Computed values

compound & symmetry & functional & electric field gradient (EFG) Vzz at barium nuclei [×10²¹ V/m²] & barium electric field gradient (EFG) asymmetry parameter & magnitude of the Ba quadrupole coupling constant [MHz] & highest nuclear quadrupole resonance frequency of barium [MHz] & electric field gradient (EFG) Vzz at manganese nuclei [×10²¹ V/m²] & manganese electric field gradient (EFG) asymmetry parameter \\
\hline
Ba1 Fe7 Mn1 O24 Sr7 & R3m & r2SCAN+U & -0.23 & 0.00 & 1.31 & 0.656 & 0.15 & 0.00 \\